Q: What does r²SCAN + spin-orbit coupling give for SnCaBa2Te4 (P2/m)?
A: The undoped Seebeck coefficient (900 K) is -668 μV/K.

Task: estimate the PBEsol on HSE06 bands + spin-orbit coupling result for zinc(II) oxide ((11-20) biaxial strain, ε = +1.6%).
Answer: electron mobility at 300 K (mean over directions) 366.4 cm²/(V s), electron mobility at 300 K (in the strained plane, on average) 361.8 cm²/(V s) and electron mobility at 300 K (normal to the strained plane) 375.6 cm²/(V s)
Measurements on unstrained ZnO (zincite, P63mc) find an electron mobility of 200 cm²/(V s) (lattice mobility).

Task: estimate the r2SCAN result for the ScNi/AlGaSb2(001) interface.
Answer: interface energy -0.08 J/m²

Task: estimate the r2SCAN result for a neutral missing O atom in perovskite IrSrO3 (Pnma) (Wyckoff position 8d at (0.21, 0.54, 0.71), in the O-rich limit).
Answer: unrelaxed formation energy 3.76 eV and change of net moment 0.0 μB

Task: estimate the HSE06 result for VTiW2O8 (Pmm2).
Answer: largest spin moment on one atom 2.007 μB

Q: What does r2SCAN give for CaAu8In3 (R3m)?
A: The volume is 20 Å³/atom.

Q: What does HSE06 give for PtNiTi2 (Pmm2) (external pressure of 2 GPa)?
A: The density of states within about 0.2 eV of the Fermi level is 0.574 states/eV per atom and the mean Fermi velocity is 3.525 10⁵ m/s.

Task: estimate the r2SCAN result for palladium(II) diphosphate (C2/c).
Answer: hole mass (along c) 7.8 m_e, hole mass (normal to the bc plane) 16 m_e and hole mass (along b) 27 m_e